Simulation summary

AuCs3Te (#11) was studied in r²SCAN+rVV10, where its electrons per atom (filled shells, Te 5p) equals 5.4 and its band centre from the valence band top (filled shells, Te 5p) equals -1.61 eV.
epsilon-indium(II) selenide was studied in HSE06 + SOC, where its undoped Seebeck coefficient with scattering by density of states (600 K) equals -917 μV/K and its undoped Seebeck coefficient with scattering by density of states (900 K) equals -624 μV/K.
Lu2Rh3Cd (P-3m1) was studied in DFT (r2SCAN), where its width of hyperbolic range equals 0.00 eV and its mean interband ε2 from 800 to 2500 nm equals 36.
CoCrNi14 (#38) was studied in DFT (r2SCAN), where its plasma frequency equals 3.49 eV, its rms Fermi velocity equals 2.10 ×10⁵ m/s, its resistivity times mean free path equals 10.2 ×10⁻¹⁶ Ω m², its lowest plasma frequency equals 2.78 eV, its highest plasma frequency equals 3.82 eV and its resistivity times mean free path along best axis equals 8.34 ×10⁻¹⁶ Ω m².
monoclinic perovskite bismuth manganese trioxide (#15) was studied in r²SCAN+U, where its mean phonon frequency (Bi) equals 99 cm-1, its mean phonon frequency (Mn) equals 274 cm-1 and its mean phonon frequency (O) equals 374 cm-1.
Within SG4, As4GeIn2Zn (#121) (on the lattice of ZnIn2SnAs4) is found to have a bulk modulus of 48 GPa.
Within DFT (r2SCAN), neutral V_{Ag} in chalcopyrite AIS (Ag-rich) is found to have a defect formation energy of 1.10 eV.
Within DFT (r2SCAN), F4KNaRb (#36) is found to have an energy above hull of 77 meV/atom, a cohesive energy of 3.36 eV/atom and a density of 2.94 g/cm³.
Within DFT (r2SCAN), Ti3MoGa2C2 (P3m1) is found to have a field gradient Vzz (Mo) of -1.61 ×10²¹ V/m², a field gradient's asymmetry (Mo) of 0.00, a quadrupole coupling size (Mo) of 0.855 MHz and a highest NQR line (Mo) of 0.256 MHz.
Co4Hf3V (#123) was studied in DFT (PBEsol), where its density of states within about 0.2 eV of the Fermi level equals 1.135 states/eV per atom, its spin polarisation near the Fermi level equals 7.70 %, its largest spin moment on one atom equals 0.928 μB, its orbital moment of the most magnetic element equals 0.049 μB, its shear modulus (Hill average) equals 48.54 GPa and its Young's modulus (Hill average) equals 132.5 GPa.
Within r²SCAN+rVV10 with HSE06 band edges, Sc_{W} in 2H-tungsten(IV) selenide (remark: further charges may be stable) is found to have a zero phonon line (electron capture at charge 0) of 1.07 eV, a relaxation energy (electron capture at charge 0) of 0.03 eV, an emission peak if radiative (electron capture at charge 0) of 1.04 eV and an emission width at 300 K (electron capture at charge 0) of 0.10 eV.
Within r²SCAN+U, cobalt difluoride (#205) is found to have a bulk modulus of 128 GPa. In the lab, CoF2 (P42/mnm) shows a bulk modulus of 102 GPa.
Within DFT (r2SCAN), Y3Cu4Si4 (Immm) is found to have a reflectance (450 nm) of 36 %, a reflectance (550 nm) of 39 %, a reflectance (633 nm) of 48 % and a reflectance (650 nm) of 49 %.
tin(IV) selenide (#227) was studied in DFT (r2SCAN), where its energy of formation equals -0.42 eV per atom. Experiment gives SnSe2 (P-3m1) a formation enthalpy of -124.7 kJ/mol (298 K).
Ir2RuSc4Sn (#166) was studied in DFT (r2SCAN), where its energy of formation equals -0.85 eV per atom.
Within r²SCAN+rVV10 with HSE06 band edges, MoSTe on Mo0.75W0.25Te2 is found to have an electron barrier from the lower sheet into the upper of 0.380 eV.
Pt6Rh2Ru(0 0 1) (#12) (7.8 Å film) was studied in r²SCAN+SOC, where its work function equals 4.67 eV.
Within DFT (r2SCAN), AgBr3Mg (#148) is found to have a computed band gap of 3.35 eV.
O6RuScSr2 (#225) (on the lattice of Ba2ScRuO6) was studied in hybrid DFT (HSE06), where its computed band gap equals 1.94 eV.
Within r²SCAN with HSE06 band edges, C on O's site in Lu2WO6 (P212121) (site 4a at 0.18 0.64 0.82) (remark: further charges may be stable) is found to have a unpaired electrons (charge +4) of 0.00, a unpaired electrons (charge +1) of 1 and a unpaired electrons (charge -2) of 0.00.
AlLa2Sn8 (#123) was studied in DFT (r2SCAN), where its volume equals 27.4 Å³ per atom.
Within r²SCAN+rVV10, KNb3Ru8Sn5Sr2 (#123) is found to have a net moment of 0.00 μB per atom.
Zr_{Ta} in non-crystalline Ta2O5 (mean over sites) was studied in hybrid DFT (HSE06) (remark: this method failed its lab check; a learned potential made the glass; the carrier often lies away from the defect), where its transition level above valence band (-1/-2) equals 4.71 eV and its transition level below conduction band (-1/-2) equals 0.18 eV.
Within hybrid DFT (HSE06), Sr3V2O7(O2) (Cm) is found to have a computed least direct gap of 4.29 eV and a computed band gap with spin-orbit coupling of 4.29 eV.
Ga3ZnZr2 (#166) was studied in PET-MAD-S 1.6 (machine-learned potential), where its volume equals 16.7 Å³ per atom.
GaS (Pnnm) (+1% uniaxial strain along [100]) was studied in RS-DDH, where its computed smallest direct gap equals 3.036 eV. As measured, unstrained GaS (hexagonal, P63/mmc) has a smallest direct gap of 3.05 eV.
Sb2Te3 monolayer on a 1T-TaS2 electrode was studied in r²SCAN+rVV10, where its unrelaxed work of separation equals 0.296 J/m², its spacing equals 3.306 Å, its work function of the contact equals 5.204 eV and its change of vacuum level on adding the sheet equals -0.323 eV.
Within r²SCAN+rVV10, the (010) surface of KBa2BiO5 (Immm) (12.9 Å film) is found to have a computed smallest direct gap of 1.457 eV.
Ag2SnSe2 (C2/c) was studied in r²SCAN+rVV10, where its mean Bader basin volume (Ag) equals 19.7 Å³, its mean Bader basin volume (Sn) equals 23.3 Å³ and its mean Bader basin volume (Se) equals 29.9 Å³.
Within r²SCAN shifted to the HSE06 gap, GaO4RbSi (#159) is found to have an onset of direct absorption at 1 per μm of 6.94 eV, a computed onset above band gap of 1.06 eV, an onset of direct absorption at 10 per μm of 7.32 eV, a direct absorption at 589 nm of 0.00 per μm and an efficiency of an ideal solar cell 0.5 μm thick by direct absorption of 0.0 %.
Within DFT (r2SCAN), B19 MoIr (Pmma) is found to have a rms displacement at 298 K (Mo, a) of 0.055 Å, a rms displacement at 298 K (Mo, b) of 0.052 Å, a rms displacement at 298 K (Mo, c) of 0.049 Å, a rms displacement at 298 K (Ir, a) of 0.050 Å, a rms displacement at 298 K (Ir, b) of 0.045 Å and a rms displacement at 298 K (Ir, c) of 0.050 Å.
GaMn3Nb2 (#5) was studied in DFT (r2SCAN), where its resistivity times mean free path along worst axis equals 29.9 ×10⁻¹⁶ Ω m².